Ga3AsTeSe2 (#8) was studied in r²SCAN+rVV10, where its electron mass (along b) equals 0.10 m_e, its electron mass (along c) equals 0.11 m_e and its electron mass (normal to the bc plane) equals 0.19 m_e. CrBi2Se4Cl (#12) was studied in r²SCAN+rVV10, where its electron mass (along b) equals 1.0 m_e, its electron mass (at 11° from a) equals 1.1 m_e and its electron mass (at 11° from the normal to the ab plane) equals 1.8 m_e. Within r²SCAN+U, CrSr2O4Cl (#57) is found to have an electron mass (along c) of 2.8 m_e and an electron mass (along b) of 3.6 m_e. Cd2CaP2 (#164) was studied in r2SCAN, where its electron mass (in the ab plane) equals 0.15 m_e and its electron mass (along c) equals 0.40 m_e. Within r2SCAN, SrCuScS3 (C2/m) is found to have an electron mass (along b) of 0.41 m_e, an electron mass (at 2° from c) of 0.44 m_e and an electron mass (at 2° from the normal to the bc plane) of 1.2 m_e. Within r2SCAN, SrZnSe2O6 (#14) is found to have an electron mass (at 7° from the normal to the ab plane) of 3.2 m_e, an electron mass (along b) of 16 m_e and an electron mass (at 7° from a) of 48 m_e. Within r²SCAN+rVV10, SiTe2 (P21/c) is found to have an electron mass (at 10° from the normal to the bc plane) of 0.52 m_e, an electron mass (along b) of 0.72 m_e and an electron mass (at 10° from c) of 0.94 m_e. Within r²SCAN+rVV10, Ag2HgSCl2 (Cmc21) is found to have an electron mass (along b) of 0.32 m_e, an electron mass (along c) of 0.34 m_e and an electron mass (along a) of 0.43 m_e. Within r²SCAN+U, bartelkeite (PbFeGe3O7(OH)2·H2O) is found to have an electron mass (at 9° from [101]) of 0.48 m_e, an electron mass (at 3° from [10−1]) of 0.69 m_e and an electron mass (along b) of 3.4 m_e. CaB3O5(OH) (Pna21) was studied in r2SCAN, where its electron mass (along c) equals 0.65 m_e, its electron mass (along b) equals 0.66 m_e and its electron mass (along a) equals 0.72 m_e. Within r²SCAN+rVV10, TmTbRb2Te4 (#10) is found to have an electron mass (along b) of 0.42 m_e, an electron mass (at 3° from a) of 0.45 m_e and an electron mass (at 3° from the normal to the ab plane) of 0.74 m_e. Within r2SCAN, CaCu3O4 (Cmmm) is found to have an electron mass (along a) of 0.66 m_e, an electron mass (along b) of 1.1 m_e and an electron mass (along c) of 21 m_e. Within r2SCAN, Ba3Ga2HfO8 (P-3m1) is found to have an electron mass (in the ab plane) of 0.42 m_e and an electron mass (along c) of 0.48 m_e. Within r²SCAN+rVV10, Cs2SiAs2 (#72) is found to have an electron mass (along c) of 0.59 m_e, an electron mass (along a) of 1.1 m_e and an electron mass (along b) of 1.1 m_e. Within r2SCAN, OsAc2O6 (#14) is found to have an electron mass (at 7° from the normal to the ab plane) of 8.2 m_e, an electron mass (along b) of 9.3 m_e and an electron mass (at 7° from a) of 16 m_e. Tl3RbBr4 (#65) was studied in r²SCAN+rVV10, where its electron mass (along c) equals 0.29 m_e, its electron mass (along a) equals 0.29 m_e and its electron mass (along b) equals 0.99 m_e. Within r2SCAN, VCu3Te3Se (#160) is found to have an electron mass (in the ab plane) of 2.2 m_e and an electron mass (along c) of 2.2 m_e. CrGaSe3 (#62) was studied in r2SCAN, where its electron mass (along b) equals 2.1 m_e, its electron mass (along a) equals 3.1 m_e and its electron mass (along c) equals 7.1 m_e. Within r²SCAN+rVV10, C19H13ClO2 (P21) is found to have an electron mass (along b) of 7.0 m_e and an electron mass (at 15° from c) of 27 m_e. TcRb2I2Cl4 (#139) was studied in r²SCAN+rVV10, where its electron mass (in the ab plane) equals 6.0 m_e and its electron mass (along c) equals 9.4 m_e. ThMgRb2Te4 (#10) was studied in r²SCAN+rVV10, where its electron mass (along b) equals 0.43 m_e, its electron mass (along [101]) equals 0.65 m_e and its electron mass (at 8° from [10−1]) equals 9.9 m_e. Within r²SCAN+rVV10, Sn2TlCs2Br7 (#139) is found to have an electron mass (in the ab plane) of 0.18 m_e and an electron mass (along c) of 10 m_e. HoCsSiS4 (#19) was studied in r²SCAN+rVV10, where its electron mass (along b) equals 0.83 m_e and its electron mass (along a) equals 1.3 m_e. Within r²SCAN+U, V2O3F2 (#2) is found to have an electron mass (at 4° from [1−10]) of 1.5 m_e, an electron mass (at 16° from the normal to the ab plane) of 6.4 m_e and an electron mass (at 16° from [11−1]) of 8.6 m_e. Within r2SCAN, AgInF4 (P21/c) is found to have an electron mass (at 7° from [10−1]) of 0.50 m_e and an electron mass (across that direction) of 0.46 m_e. Within r²SCAN+U, TlBiMn2O6 (R3) is found to have an electron mass (in the ab plane) of 0.91 m_e and an electron mass (along c) of 1.2 m_e. Within r2SCAN, BeRbH3 (#14) is found to have an electron mass (along b) of 0.41 m_e, an electron mass (along c) of 1.3 m_e and an electron mass (normal to the bc plane) of 7.1 m_e. Within r²SCAN+U+rVV10, CoTl5Cl8 (#119) is found to have an electron mass (in the ab plane) of 38 m_e and an electron mass (along c) of 14 m_e. Within r2SCAN, CoRb3O2 (#62) is found to have an electron mass (along b) of 1.3 m_e, an electron mass (along a) of 1.7 m_e and an electron mass (along c) of 1.9 m_e. Li2TaSbO6 (R3) was studied in r2SCAN, where its electron mass (in the ab plane) equals 0.77 m_e and its electron mass (along c) equals 0.69 m_e. Within r²SCAN+rVV10, ZrGeTeSe3 (#36) is found to have an electron mass (along a) of 0.29 m_e, an electron mass (along b) of 0.66 m_e and an electron mass (along c) of 0.98 m_e. In2Ba3P4 (#15) was studied in r²SCAN+rVV10, where its electron mass (along b) equals 0.43 m_e, its electron mass (at 12° from c) equals 0.81 m_e and its electron mass (at 12° from the normal to the bc plane) equals 1.6 m_e.